We ran PET-OMAD-S (machine-learned potential) on B$_2$PSb (space group R3m) and found that its unit cell volume (hexagonal axes, Z = 3) is 174.8 Å³.
When ilmenite-type ZnSnO$_3$ is calculated with GGA-PBE, the cell volume (hexagonal axes, Z = 6) is 357.5 Å³ and the volume per atom is 11.92 Å³.
We ran r2SCAN+rVV10 on Ga$_{38}$As$_{33}$ (space group P$\bar{4}$m2) and found that its unit cell volume (Z = 1) is 1593 Å³.
When Ta$_6$IrPd (space group I4/mmm) is calculated with rVV10, the cell volume V (16 atoms) is 284.9 Å³.
We ran HSE on Nb$_3$Se (space group Pm$\bar{3}$n) and found that its cell volume (Z = 2) is 132.9 Å³.
When antifluorite Li2Se (space group Fm-3m) is calculated with GGA-PBE, the unit cell volume (Z = 4) is 217.5 Å³.
We ran PET-OMat-S+D3(BJ) (machine-learned potential) on Hf$_3$TiS$_6$Se$_2$ (space group Cm) and found that its unit-cell volume is 515.8 Å³, its number of formula units Z is 2 and its volume per atom is 21.49 Å³.
When ordered CuS$_{0.5}$Se$_{0.5}$ (space group P3m1) is calculated with GGA-PBEsol, the unit cell volume is 211.3 Å³ and the number of atoms in the cell is 12.